First-principles data

* SrTa2N4 [Cmcm]: DFT (r2SCAN) electron DOS effective mass 0.56 m_0, CB effective density of states at 300 K 1e+19 cm^-3, energy separation to the next conduction band 0.57 eV, hole mass 0.98 m_0, DOS effective mass m*$_{DOS}$ (holes) 1.5 m_0, valence band effective density of states N$_v$ at 300 K 4.7e+19 cm^-3
* CsP$_{15}$ [P$\bar{1}$, triclinic]: r²SCAN+rVV10 formation enthalpy -0.13 eV/atom
* CdLi$_2$Sn [Fm$\bar{3}$m, cubic]: DFT (r2SCAN) atomic volume 18.6 Å^3/atom
* IrNi$_3$Se$_8$ [P$\bar{3}$m1, trigonal]: r²SCAN+rVV10 DOS(E$_F$) (with SOC) 0.35 per eV per atom
* AsSSi [P$\bar{1}$, triclinic]: r²SCAN+rVV10 elastic stiffness constant C$_{11}$ 39.0 GPa, elastic stiffness constant C$_{12}$ 21.9 GPa, elastic stiffness constant C$_{13}$ 11.2 GPa, elastic stiffness constant C$_{22}$ 131 GPa, elastic stiffness constant C$_{23}$ 3.4 GPa, elastic stiffness constant C$_{33}$ 23.9 GPa
* Ga$_2$O$_4$Pb [Ama2, orthorhombic]: DFT (r2SCAN) hole mass along the b-axis 1.2 m_0, hole mass parallel to the c-axis 3.6 m_0, effective hole mass parallel to a 20 m_0
* Au$_3$Br$_4$Cs$_8$ [C2/m, monoclinic]: r²SCAN+rVV10 B/G ratio 2.45, longitudinal sound velocity v$_L$ 1.95 km s⁻¹, transverse elastic wave velocity v$_t$ 1.00 km s⁻¹, average speed of sound 1.12 km s⁻¹, θ$_{Debye}$ 91 K, κ$_{min}$ 0.16 W/mK
* chalcopyrite silver gallium sulfide, +0.75% uniaxial strain along [001]: hybrid DFT (HSE06) lowest zone-center optical phonon frequency (negative if imaginary) 40.95 cm^-1
* AgInSeS [Cc], In on Ag's site: hybrid DFT (HSE06) (remark: further charges may be stable) transition level ε(+/2+) measured from the VBM 1.16 eV, transition level ε(+/2+) measured down from the CBM 0.06 eV, transition level ε(0/+) measured from the VBM 1.21 eV, transition level ε(0/+) measured down from the CBM 0.01 eV
* InO$_6$PuSr$_2$ [P2$_1$/c, monoclinic]: r²SCAN+U E_above_hull 2 meV per atom, density 7.19 g cm⁻³
* MgRh$_2$Zr [P4/mmm, tetragonal]: DFT (r2SCAN) formation enthalpy -0.83 eV/atom
* Mo(110) on InTaO4(−111) (wolframite structure): r²SCAN+rVV10 with HSE06 band edges n-type Schottky barrier 1.82 eV
* AcMgReO6 [P312]: hybrid DFT (HSE06) theoretical VBM–CBM gap 3.37 eV
* Ba3Ga2O6 [I4/mmm]: hybrid DFT (HSE06) optical dielectric constant 3.93, refractive index n 1.98, birefringence magnitude 0.086, reflectance in the transparent region below the gap 0.108, α$_{el}$ 20.0 Å³ per formula unit
* Be$_6$NiO$_8$ [Fm$\bar{3}$m, cubic]: HSE12 theoretical VBM–CBM gap 4.12 eV
* Au2AgSn [Fm-3m]: DFT (r2SCAN) real part ε$_1$ of the complex permittivity for 633 nm light -14, imaginary part of the relative permittivity at 633 nm 38
* InIr$_2$La$_2$ [C2/c, monoclinic]: DFT (r2SCAN) distance between nearest iridium atoms 2.56 Å, minimum Ir–In interatomic distance 2.80 Å, minimum La–Ir interatomic distance 2.99 Å
* CsNaTe$_3$Ti [C2/c, monoclinic]: r²SCAN+rVV10 E_above_hull 20 meV per atom, atomisation energy per atom 3.43 eV/atom, density 4.43 g cm⁻³, ΔE$_f$ with SOC -1.035 eV/atom
* NiPtZn$_6$ [Fmmm, orthorhombic]: DFT (r2SCAN) unscreened Drude plasma energy 7.30 eV, minimum unscreened plasma energy over polarizations 6.54 eV, lowest plasmon excitation energy 14.09 eV, −ε$_1$/ε$_2$ at 633 nm 0.66, solar absorptance α$_s$ (opaque) 27 %, fraction of daylight transmitted by a 10-nm-thick film 25 %
* Br$_2$Eu$_2$Te [R$\bar{3}$m, rhombohedral]: r²SCAN+rVV10 europium 5d occupation number per atom 1.3, europium 4f occupation number per atom 7.0, band center ε_4f − E$_{VBM}$ of occupied Eu states -0.23 eV, tellurium 5s occupation number per atom 1.6, band center ε_5s − E$_{VBM}$ of occupied Te states -11.68 eV, tellurium 5p occupation number per atom 4.6
* CaInMo$_2$O$_8$ [I$\bar{4}$, tetragonal]: r²SCAN+U electron eff. mass (ab plane) 3.5 m_0, electron effective mass along c 29 m_0
* Ca4SbAs [P4/mmm]: r²SCAN+SOC DOS within ~0.2 eV of E$_F$ 0.425 states/eV per atom
* B$_2$MgNi$_3$ [P6$_4$22, hexagonal]: DFT (r2SCAN) mean Mg on-site force constant 91 N/m, mean Ni on-site force constant 219 N/m, mean B on-site force constant 189 N/m
* Al$_4$BaO$_{12}$Sb$_2$ [I4/m, tetragonal]: DFT (r2SCAN) G 69.0 GPa, modulus of elasticity in tension 182 GPa, transverse contraction ratio 0.32, density 5.27 g cm⁻³, B 162 GPa, Ranganathan–Ostoja-Starzewski anisotropy index 4.1